Calculated properties

r²SCAN+rVV10 predicts that KSb2Se6Th (#14) has a computed minimum vertical gap between the valence and conduction bands of 1.11 eV and a computed Eg (with SOC) of 0.80 eV.
HSE06 predicts that O4OsSb (#15) has a computed minimum vertical gap between the valence and conduction bands of 1.35 eV.
r²SCANh gives BiO8Se2V (#14) a computed minimum vertical gap between the valence and conduction bands of 3.56 eV.
HSE06 gives O4Pr4S3 (#38) (remark: 4f levels left out) a computed minimum vertical gap between the valence and conduction bands of 3.27 eV.
HSE06 predicts that Cd3GaS4Cl (I-4) has a computed minimum vertical gap between the valence and conduction bands of 2.32 eV.
r²SCAN+rVV10 predicts that CoS (#186) has a computed minimum vertical gap between the valence and conduction bands of 0.46 eV.
HSE06 gives NaIn3S5 (Pbam) a computed minimum vertical gap between the valence and conduction bands of 2.26 eV and a computed Eg (with SOC) of 2.21 eV.
r²SCAN+U gives Ba2Cl2CoO6Se2 (#58) a computed minimum vertical gap between the valence and conduction bands of 3.75 eV.
HSE06 predicts that AlBiO6Pt (#163) has a computed minimum vertical gap between the valence and conduction bands of 1.10 eV, a computed Eg (with SOC) of 0.56 eV and a computed smallest direct gap including spin–orbit coupling (SOC) of 0.95 eV.
HSE06 gives Cs2H6HgZn2 (#2) a computed minimum vertical gap between the valence and conduction bands of 3.93 eV, a computed Eg (with SOC) of 3.33 eV and a computed smallest direct gap including spin–orbit coupling (SOC) of 3.81 eV.
HSE06+D3 predicts that LiAlSn2S4 (P-1) has a computed minimum vertical gap between the valence and conduction bands of 2.32 eV, a computed Eg (with SOC) of 2.23 eV, a density of 3.87 g/cc and an energy above the lowest-energy combination of other phases of 72 meV atom⁻¹.
r²SCAN+rVV10 predicts that C16H19BrFeO3 (P21) has a computed minimum vertical gap between the valence and conduction bands of 3.23 eV.
HSE06 gives CdAlIO6 (P-31c) a computed minimum vertical gap between the valence and conduction bands of 4.04 eV, a computed Eg (with SOC) of 3.91 eV and a computed smallest direct gap including spin–orbit coupling (SOC) of 4.04 eV.
HSE06 predicts that O8RaSi2U (#63) has a computed minimum vertical gap between the valence and conduction bands of 4.63 eV, a computed Eg (with SOC) of 4.37 eV and a computed smallest direct gap including spin–orbit coupling (SOC) of 4.37 eV.
r²SCAN+U gives CrLi4NbO6 (#5) a computed minimum vertical gap between the valence and conduction bands of 3.01 eV.
HSE06 predicts that EuGe2O7Y (#5) has a computed minimum vertical gap between the valence and conduction bands of 3.60 eV.